Computed values

Formula, Symmetry, Method, Result, experimental value
BaSrMn3As4, Amm2, DFT-r2SCAN, mass density 5.38 g/cm³; formation energy with respect to competing phases 14 meV/atom; cohesive energy per atom 3.74 eV per atom, -
CoGe, Pnma, DFT-r2SCAN, mass density 8.37 g/cm³; cohesive energy per atom 4.41 eV per atom, "CoGe (Ni3Sn4 type, C2/m): density = 8.24 g/cm³ (pycnometric)"
NaOsO3, Im-3, DFT-r2SCAN, mass density 7.92 g/cm³; formation energy with respect to competing phases 19 meV/atom; cohesive energy per atom 4.97 eV per atom, -
Cd4AsSe2Cl, Pm, r2SCAN+rVV10, mass density 5.22 g/cm³, -
WOsIr, Pnma, DFT-PBE, mass density 20.99 g/cm³; cohesive energy per atom 8.18 eV per atom; electronic density of states at the Fermi level N(E_F) 0.59 per eV per atom, -
Ag2HgS2, P21/c, r2SCAN+rVV10, mass density 6.95 g/cm³; formation energy with respect to competing phases 52 meV/atom; cohesive energy per atom 2.76 eV per atom, density = 7.85 g/cm³ (imiterite)
K2PdH4F8, P-1, r2SCAN+rVV10, mass density 2.83 g/cm³; cohesive energy per atom 3.55 eV per atom, -
Zr3C, P63/mmc, DFT-r2SCAN, mass density 6.30 g/cm³; formation energy with respect to competing phases 53 meV/atom; cohesive energy per atom 6.67 eV per atom; electronic density of states at the Fermi level N(E_F) 0.50 per eV per atom, -
CrMoF6, R-3, DFT-r2SCAN, mass density 4.24 g/cm³; cohesive energy per atom 4.66 eV per atom, -
Ag2CdZn, P4/mmm, DFT-r2SCAN, mass density 9.56 g/cm³; formation energy with respect to competing phases 9 meV/atom; cohesive energy per atom 2.12 eV per atom; electronic density of states at the Fermi level N(E_F) 0.23 per eV per atom, -
Tl2O, P-3m1, vdW-DF-cx, mass density 10.36 g/cm³; formation energy with respect to competing phases -73 meV/atom, "Tl2O (rhombohedral, R-3m): density = 10.36 g/cm³"
Al3B2P5O20, C2, DFT-r2SCAN, mass density 2.47 g/cm³; formation energy with respect to competing phases 13 meV/atom; cohesive energy per atom 5.93 eV per atom, -